Simulation summary

Q: What does LDA give for Eu₂CN₂Cl₂ (No. 12)?
A: The net magnetisation is 14.0 μB per formula unit.

Q: What does r²SCAN give for K2CoH7 (P-42m)?
A: The total spin moment per formula unit is 0.00 μB.

Task: estimate the HSE06 result for K₂UTcO₆ (No. 225).
Answer: total magnetic moment 0.00 μB/formula unit

Task: estimate the PBE+U result for Fe₆PtO₈ (No. 12).
Answer: net magnetic moment 0.00 μB per formula unit

Task: estimate the HSEsol result for ZrVSe₄ (No. 7) (remark: another spin order may be lower).
Answer: total magnetic moment per formula unit 1.02 μB

Q: What does r²SCAN give for Tl4Mn3Cl12 (Im-3m)?
A: The net magnetisation is 13.00 μB per formula unit.

Q: What does r2SCAN+U give for RbCoAsF₆ (No. 1)?
A: The net magnetisation is 3.00 μB per formula unit.

Task: estimate the r²SCAN result for Mg₂MnNb₂O₈ (No. 15).
Answer: total spin moment per formula unit 0.00 μB

Q: What does SOGGA give for V₂Al (No. 140) (remark: another spin order may be lower)?
A: The total magnetic moment per formula unit is 0.54 μB.

Task: estimate the GGA-PBEsol result for Mg4TiIn (Amm2) (remark: another spin order may be lower).
Answer: magnetic moment 1.46 μB/formula unit

Q: What does r²SCAN give for Ag₂CuSbS₄ (No. 82)?
A: The magnetic moment per formula unit is 0.00 μB.

Task: estimate the r²SCAN result for Mn6Pd7Al5 (P-62m).
Answer: total magnetic moment 0.00 μB per formula unit